Simulation summary

Formula  Symmetry  System  Functional  Remark  Energy of the cheapest swap of two unlike atoms [eV]
Li3FeN2 (lithium iron nitride)  Ibam  -  r²SCAN  -  1.15
MoNiSi (molybdenum nickel silicide)  Pnma  -  r²SCAN  -  1.76
Cu2Si (copper silicide)  P-62m  -  r²SCAN  -  0.49
K2ZnZrSe3S  Cm  elements: metals  r2SCAN+rVV10  -  1.52
Tl9NdTe6 (thallium neodymium telluride)  I4/m  -  r2SCAN+rVV10  -  0.43
Li-In compound Li2In  Cmcm  -  r²SCAN  -  0.60
Mn5Al  Cmmm  -  r²SCAN  -  0.34
CsAgZrSeS2  P21/m  elements: metals  r²SCAN  -  1.55
stannite Cu2HgGeTe4  I-42m  -  r²SCAN  -  0.25
K2Zn2ZrS5 (potassium zinc zirconium sulfide)  Cmc21  -  r²SCAN  another defect is cheaper  1.59